Task: estimate the DD-PBE0 result for AcMgGeBr [R-3m, rhombohedral] (under 1.5 GPa pressure).
Answer: calculated band gap 1.4 eV

Q: What does hybrid DFT (HSE06) give for the (100) surface of Mn2Co3Al [Cmmm] (7.9 Å film)?
A: The calculated band gap is 0.0 eV.

Task: estimate the HSE12+SOC result for Pt₂TaSSe₅ [P3m1, trigonal] (ε_biax = +0.8% in the (0001) plane).
Answer: calculated band gap 0.0 eV

Task: estimate the rVV10 result for NiCoB₂ [C2/m, monoclinic].
Answer: calculated band gap 0.0 eV

Experiment gives GeS2 (phase not stated) a band gap of 3.4 eV.
Task: estimate the hybrid DFT (HSE06) result for β-GeS₂.
Answer: calculated band gap 3.5 eV

Q: What does hybrid DFT (HSE06) give for Th₈GdPb₇SeCl₄₇ [P1, triclinic]?
A: The calculated band gap is 4.3 eV.

Q: What does hybrid DFT (HSE06) give for AgCu₂MgO₁₀Se₂ [P1, triclinic]?
A: The calculated band gap is 1.8 eV.

Task: estimate the DFT (r2SCAN) result for AuNb₂Ta₃ [P4/mmm, tetragonal].
Answer: calculated band gap 0.0 eV

Q: What does DFT (r2SCAN) give for Eu₂MoO₈As [I-4, tetragonal]?
A: The calculated band gap is 0.0 eV.

Task: estimate the r²SCAN+rVV10 result for WY₂O₆ [P2₁2₁2₁, orthorhombic].
Answer: calculated band gap 3.9 eV

Q: What does r²SCAN-L give for MnTeS₂ [R-3m, rhombohedral] (ε_biax = +1% in the (0001) plane)?
A: The calculated band gap is 0.0 eV.

Task: estimate the DFT (r2SCAN) result for ZnSr₃Sb₂O₉ [P-3m1, trigonal].
Answer: calculated band gap 1.5 eV

Q: What does r²SCAN+D3(BJ)-ATM give for Zn₃CaTe₄ [Pm, monoclinic]?
A: The calculated band gap is 1.5 eV.

Task: estimate the DD-RSH-CAM result for Ba3Sr5Si16 [Pm].
Answer: calculated band gap 1.3 eV

In the lab, Co (Fm-3m) shows a band gap of 0 eV (A1, metallic, no gap).
Task: estimate the PBEsol+SOC result for Co [Fm-3m, cubic].
Answer: calculated band gap 0.0 eV

Q: What does hybrid DFT (HSE06) give for LiCN [Cc] (at 0.5 GPa)?
A: The calculated band gap is 6.7 eV.

Task: estimate the DFT (r2SCAN) result for SnCd₂Cs₃F₉ [P-3m1, trigonal].
Answer: calculated band gap 2.9 eV

Task: estimate the GW (G0W0 from r²SCAN) result for NaGaTe2 [I4/mcm] (start: r²SCAN).
Answer: calculated band gap 1.3 eV

Task: estimate the DFT (r2SCAN) result for Al₅Co₂Ru₃ [R-3m, rhombohedral] (under 12 GPa pressure).
Answer: calculated band gap 0.0 eV

Q: What does hybrid DFT (HSE06) give for Na4Y3USe8 [R-3m]?
A: The calculated band gap is 1.1 eV.

Q: What does r²SCAN0 give for Ca15PdO16 [P42/mmc]?
A: The calculated band gap is 4.0 eV.

Task: estimate the DFT (PBEsol) result for HfSrGe₂O₆ [F-43m, cubic] (lattice parameters set to SrHfPb₂O₆ values).
Answer: calculated band gap 1.9 eV

Q: What does hybrid DFT (HSE06) give for GdTiNbO6 [P21/c]?
A: The calculated band gap is 5.2 eV.

Q: What does vdW-DF-cx give for Ga₂InBP₄ [R3m, rhombohedral] (ε_biax = -0.5% in the (0001) plane)?
A: The calculated band gap is 0.2 eV.